Q: What does r²SCAN give for Nb2C (space group Pnma)?
A: The 11 component of the elastic stiffness tensor in Voigt notation is 440 GPa, the 12 component of the elastic stiffness tensor in Voigt notation is 135 GPa, the 13 component of the elastic stiffness tensor in Voigt notation is 150 GPa, the 22 component of the elastic stiffness tensor in Voigt notation is 454 GPa, the 23 component of the elastic stiffness tensor in Voigt notation is 123 GPa and the 33 component of the elastic stiffness tensor in Voigt notation is 433 GPa.

Task: estimate the r2SCAN+rVV10 result for C16H24Mn2N2O10 (space group P-1, triclinic).
Answer: 11 component of the elastic stiffness tensor in Voigt notation 41.1 GPa, 12 component of the elastic stiffness tensor in Voigt notation 25.6 GPa, 13 component of the elastic stiffness tensor in Voigt notation 13.5 GPa, 22 component of the elastic stiffness tensor in Voigt notation 54.4 GPa, 23 component of the elastic stiffness tensor in Voigt notation 16.2 GPa and 33 component of the elastic stiffness tensor in Voigt notation 41.5 GPa

Q: What does r2SCAN+U give for Mn2O24P6SnV3 (space group P1, triclinic)?
A: The 11 component of the elastic stiffness tensor in Voigt notation is 205 GPa, the 12 component of the elastic stiffness tensor in Voigt notation is 107 GPa, the 13 component of the elastic stiffness tensor in Voigt notation is 105 GPa, the 22 component of the elastic stiffness tensor in Voigt notation is 220 GPa, the 23 component of the elastic stiffness tensor in Voigt notation is 108 GPa and the 33 component of the elastic stiffness tensor in Voigt notation is 228 GPa.

Task: estimate the r2SCAN+rVV10 result for C4H4CdN6S4 (space group C2/c, monoclinic).
Answer: 11 component of the elastic stiffness tensor in Voigt notation 26.2 GPa, 12 component of the elastic stiffness tensor in Voigt notation 12.9 GPa, 13 component of the elastic stiffness tensor in Voigt notation 16.2 GPa, 22 component of the elastic stiffness tensor in Voigt notation 45.3 GPa, 23 component of the elastic stiffness tensor in Voigt notation 19.5 GPa and 33 component of the elastic stiffness tensor in Voigt notation 27.8 GPa

Task: estimate the r2SCAN+rVV10 result for PtInTe4 (space group C2/m).
Answer: 11 component of the elastic stiffness tensor in Voigt notation 81.7 GPa, 12 component of the elastic stiffness tensor in Voigt notation 23.9 GPa, 13 component of the elastic stiffness tensor in Voigt notation 45.0 GPa, 22 component of the elastic stiffness tensor in Voigt notation 117 GPa, 23 component of the elastic stiffness tensor in Voigt notation 45.1 GPa and 33 component of the elastic stiffness tensor in Voigt notation 67.8 GPa

Task: estimate the r²SCAN result for Au2Mg8Pd (space group C2/m, monoclinic).
Answer: 11 component of the elastic stiffness tensor in Voigt notation 87.4 GPa, 12 component of the elastic stiffness tensor in Voigt notation 35.2 GPa, 13 component of the elastic stiffness tensor in Voigt notation 40.3 GPa, 22 component of the elastic stiffness tensor in Voigt notation 119 GPa, 23 component of the elastic stiffness tensor in Voigt notation 51.9 GPa and 33 component of the elastic stiffness tensor in Voigt notation 101 GPa

Q: What does r²SCAN give for Ni2Zn3 (space group R-3m, rhombohedral)?
A: The 11 component of the elastic stiffness tensor in Voigt notation is 276 GPa, the 12 component of the elastic stiffness tensor in Voigt notation is 109 GPa, the 13 component of the elastic stiffness tensor in Voigt notation is 86.1 GPa, the 33 component of the elastic stiffness tensor in Voigt notation is 243 GPa, the 44 component of the elastic stiffness tensor in Voigt notation is 54.7 GPa and the 14 component of the elastic stiffness tensor in Voigt notation is -50.0 GPa.

Task: estimate the r2SCAN+rVV10 result for BaAsSe3 (space group P21/c).
Answer: 44 component of the elastic stiffness tensor in Voigt notation 19.8 GPa, 55 component of the elastic stiffness tensor in Voigt notation 18.9 GPa, 66 component of the elastic stiffness tensor in Voigt notation 10.9 GPa, 15 component of the elastic stiffness tensor in Voigt notation -4.3 GPa, 25 component of the elastic stiffness tensor in Voigt notation 0.9 GPa and 35 component of the elastic stiffness tensor in Voigt notation 1.4 GPa

Q: What does r2SCAN+rVV10 give for Nb2S6Ta (space group C2/m, monoclinic)?
A: The 46 component of the elastic stiffness tensor in Voigt notation is 28.8 GPa.

Q: What does r²SCAN give for CuGe4O12Y2 (space group P-1, triclinic)?
A: The 45 component of the elastic stiffness tensor in Voigt notation is -12.6 GPa, the 46 component of the elastic stiffness tensor in Voigt notation is 2.8 GPa and the 56 component of the elastic stiffness tensor in Voigt notation is -1.4 GPa.

Q: What does r²SCAN give for AuCu4 (space group I4/m, tetragonal)?
A: The 16 component of the elastic stiffness tensor in Voigt notation is -15.9 GPa.

Q: What does r²SCAN give for Cu3Ni (space group P4/mmm, tetragonal)?
A: The 11 component of the elastic stiffness tensor in Voigt notation is 278 GPa, the 12 component of the elastic stiffness tensor in Voigt notation is 100 GPa, the 13 component of the elastic stiffness tensor in Voigt notation is 162 GPa, the 33 component of the elastic stiffness tensor in Voigt notation is 215 GPa, the 44 component of the elastic stiffness tensor in Voigt notation is 104 GPa and the 66 component of the elastic stiffness tensor in Voigt notation is 36.4 GPa.

Q: What does r²SCAN give for potassium 5-azidotetrazolate (space group P21/c, monoclinic)?
A: The 44 component of the elastic stiffness tensor in Voigt notation is 9.3 GPa, the 55 component of the elastic stiffness tensor in Voigt notation is 5.6 GPa, the 66 component of the elastic stiffness tensor in Voigt notation is 4.2 GPa, the 15 component of the elastic stiffness tensor in Voigt notation is -6.3 GPa, the 25 component of the elastic stiffness tensor in Voigt notation is -1.1 GPa and the 35 component of the elastic stiffness tensor in Voigt notation is -2.4 GPa.

Task: estimate the r2SCAN+U result for Ca2NiTaO6 (space group P21/m).
Answer: 44 component of the elastic stiffness tensor in Voigt notation 96.4 GPa, 55 component of the elastic stiffness tensor in Voigt notation 25.3 GPa, 66 component of the elastic stiffness tensor in Voigt notation 85.2 GPa, 15 component of the elastic stiffness tensor in Voigt notation 0.7 GPa, 25 component of the elastic stiffness tensor in Voigt notation -8.9 GPa and 35 component of the elastic stiffness tensor in Voigt notation 17.0 GPa

Task: estimate the r²SCAN result for BaBe(PO4)F (space group Cc).
Answer: 11 component of the elastic stiffness tensor in Voigt notation 135 GPa, 12 component of the elastic stiffness tensor in Voigt notation 50.8 GPa, 13 component of the elastic stiffness tensor in Voigt notation 48.2 GPa, 22 component of the elastic stiffness tensor in Voigt notation 113 GPa, 23 component of the elastic stiffness tensor in Voigt notation 51.8 GPa and 33 component of the elastic stiffness tensor in Voigt notation 176 GPa

Task: estimate the r2SCAN+rVV10 result for C5H13ClN2O2 (space group P21, monoclinic).
Answer: 46 component of the elastic stiffness tensor in Voigt notation 0.1 GPa

Q: What does r²SCAN give for PPtS2Y4 (space group P2/m, monoclinic)?
A: The 46 component of the elastic stiffness tensor in Voigt notation is 18.7 GPa.

Task: estimate the r²SCAN result for Au2Mn (space group I4/mmm, tetragonal).
Answer: 11 component of the elastic stiffness tensor in Voigt notation 139 GPa, 12 component of the elastic stiffness tensor in Voigt notation 127 GPa, 13 component of the elastic stiffness tensor in Voigt notation 116 GPa, 33 component of the elastic stiffness tensor in Voigt notation 187 GPa, 44 component of the elastic stiffness tensor in Voigt notation 57.9 GPa and 66 component of the elastic stiffness tensor in Voigt notation 82.8 GPa

Task: estimate the r²SCAN result for Ga4IrLa2Rh3 (space group P-4m2, tetragonal).
Answer: 11 component of the elastic stiffness tensor in Voigt notation 184 GPa, 12 component of the elastic stiffness tensor in Voigt notation 94.6 GPa, 13 component of the elastic stiffness tensor in Voigt notation 106 GPa, 33 component of the elastic stiffness tensor in Voigt notation 184 GPa, 44 component of the elastic stiffness tensor in Voigt notation 32.8 GPa and 66 component of the elastic stiffness tensor in Voigt notation 34.7 GPa

Task: estimate the r²SCAN result for CuNa2O4Rh (space group P2/m, monoclinic).
Answer: 11 component of the elastic stiffness tensor in Voigt notation 188 GPa, 12 component of the elastic stiffness tensor in Voigt notation 70.5 GPa, 13 component of the elastic stiffness tensor in Voigt notation 77.3 GPa, 22 component of the elastic stiffness tensor in Voigt notation 263 GPa, 23 component of the elastic stiffness tensor in Voigt notation 104 GPa and 33 component of the elastic stiffness tensor in Voigt notation 232 GPa

Q: What does r²SCAN give for AlN2Ti4Zn (space group P-6m2, hexagonal)?
A: The 11 component of the elastic stiffness tensor in Voigt notation is 327 GPa, the 12 component of the elastic stiffness tensor in Voigt notation is 73.9 GPa, the 13 component of the elastic stiffness tensor in Voigt notation is 92.4 GPa, the 33 component of the elastic stiffness tensor in Voigt notation is 283 GPa and the 44 component of the elastic stiffness tensor in Voigt notation is 118 GPa.

Task: estimate the r²SCAN result for C2InSnTi4 (space group P-6m2, hexagonal).
Answer: 11 component of the elastic stiffness tensor in Voigt notation 294 GPa, 12 component of the elastic stiffness tensor in Voigt notation 79.2 GPa, 13 component of the elastic stiffness tensor in Voigt notation 64.5 GPa, 33 component of the elastic stiffness tensor in Voigt notation 272 GPa and 44 component of the elastic stiffness tensor in Voigt notation 97.9 GPa

Q: What does r²SCAN give for Rb2CoAgH6 (space group P-3m1)?
A: The 11 component of the elastic stiffness tensor in Voigt notation is 38.4 GPa, the 12 component of the elastic stiffness tensor in Voigt notation is 13.9 GPa, the 13 component of the elastic stiffness tensor in Voigt notation is 2.3 GPa, the 33 component of the elastic stiffness tensor in Voigt notation is 125 GPa, the 44 component of the elastic stiffness tensor in Voigt notation is 4.7 GPa and the 14 component of the elastic stiffness tensor in Voigt notation is -0.4 GPa.

Task: estimate the r²SCAN result for In2Pd2Y3 (space group Cmmm, orthorhombic).
Answer: 44 component of the elastic stiffness tensor in Voigt notation 30.6 GPa, 55 component of the elastic stiffness tensor in Voigt notation 55.4 GPa and 66 component of the elastic stiffness tensor in Voigt notation 45.3 GPa